DFT results

According to HSE06+SOC, AlRhFeTi in F-43m has an undoped Seebeck coefficient at 900 K of 245 μV K⁻¹.
According to r2SCAN+SOC, Sr2Sn in Pnma (remark: The undoped crystal's own electrons and holes change the coefficient by 10 μV/K or more up to 10¹⁸ per cm³ at 600 K and up to 10¹⁹ at 900 K, and the second set's often at heavier doping and lower temperature too. Those values, of which some even have their sign reversed, hang on the gap, and on giving electrons and holes the same relaxation time. r2SCAN usually makes a gap too narrow. HSE06 gives these bands a gap of 0.57 eV) has an intrinsic Seebeck coefficient along the a axis at 300 K of 527 μV K⁻¹, an intrinsic Seebeck coefficient along the a axis at 600 K of 208 μV K⁻¹, an intrinsic Seebeck coefficient along the a axis at 900 K of 38 μV K⁻¹, a thermoelectric power of the undoped crystal parallel to the b axis at 300 K of -831 μV K⁻¹, a thermoelectric power of the undoped crystal parallel to the b axis at 600 K of -463 μV K⁻¹ and a thermoelectric power of the undoped crystal parallel to the b axis at 900 K of -336 μV K⁻¹.
At the HSE06 hybrid DFT level, SnAuPr in P63mc shows an intrinsic Seebeck coefficient along the a axis at 300 K of -15 μV K⁻¹, an intrinsic Seebeck coefficient along the a axis at 600 K of -11 μV K⁻¹, an intrinsic Seebeck coefficient along the a axis at 900 K of -6 μV K⁻¹, an undoped thermopower at 300 K with ∇T along c of -62 μV K⁻¹, an undoped thermopower at 600 K with ∇T along c of -71 μV K⁻¹ and an undoped thermopower at 900 K with ∇T along c of -68 μV K⁻¹.
According to r2SCAN+SOC, In2Zn3S6 in P3m1 (remark: The undoped crystal's own electrons and holes change the coefficient by 10 μV/K or more up to 10¹⁹ per cm³ at 600 K and up to 10¹⁹ at 900 K, and the second set's often at heavier doping and lower temperature too. Those values, of which some even have their sign reversed, hang on the gap, and on giving electrons and holes the same relaxation time. r2SCAN usually makes a gap too narrow. HSE06 gives these bands a gap of 0.74 eV) has an intrinsic Seebeck coefficient along the a axis at 300 K of -245 μV K⁻¹, an intrinsic Seebeck coefficient along the a axis at 600 K of -88 μV K⁻¹ and an intrinsic Seebeck coefficient along the a axis at 900 K of -46 μV K⁻¹.